Compound	Symmetry	Method	Result
TlSr2NbO6	P21/c	r2SCAN + spin-orbit coupling	hole-band spin splitting 0.00 meV; α (VB spin splitting) 0.00 eV Å; spin-orbit-induced spin splitting in the conduction band 0.00 meV; CB spin-splitting coefficient α 0.00 eV Å
C6H4AgNO2	P21/c	r2SCAN + spin-orbit coupling	hole-band spin splitting 0.00 meV; α (VB spin splitting) 0.00 eV Å; spin-orbit-induced spin splitting in the conduction band 0.00 meV; CB spin-splitting coefficient α 0.00 eV Å
CaICl2	P-1	r2SCAN + spin-orbit coupling	hole-band spin splitting 0.00 meV; α (VB spin splitting) 0.00 eV Å; spin-orbit-induced spin splitting in the conduction band 0.00 meV; CB spin-splitting coefficient α 0.00 eV Å
CdO	P63mc	r2SCAN + spin-orbit coupling	hole-band spin splitting 0.00 meV; α (VB spin splitting) 0.45 eV Å; spin-orbit-induced spin splitting in the conduction band 0.00 meV; CB spin-splitting coefficient α 0.26 eV Å
CaBi2F8	I4/mmm	r2SCAN + spin-orbit coupling	hole-band spin splitting 0.00 meV; α (VB spin splitting) 0.00 eV Å; spin-orbit-induced spin splitting in the conduction band 0.00 meV; CB spin-splitting coefficient α 0.00 eV Å
defect chalcopyrite HgAl2S4	-	r2SCAN + spin-orbit coupling	hole-band spin splitting 16 meV; spin-orbit-induced spin splitting in the conduction band 0.00 meV
(N2H6)Cl2	Pa-3	r2SCAN + spin-orbit coupling	hole-band spin splitting 0.00 meV; α (VB spin splitting) 0.00 eV Å; spin-orbit-induced spin splitting in the conduction band 0.00 meV; CB spin-splitting coefficient α 0.00 eV Å
LiP	P212121	r2SCAN + spin-orbit coupling	hole-band spin splitting 7 meV; spin-orbit-induced spin splitting in the conduction band 5 meV